First-principles data

With r²SCAN, we obtain for SmNiO3 (space group Pnma) a Curie temperature T_C neglecting the 4f magnetic moments of 424 K, a T_MF (4f moments excluded) of 663 K, a paramagnetic Curie temperature θ_p with 4f moments omitted of 663 K and a magnon bandwidth of 833 meV.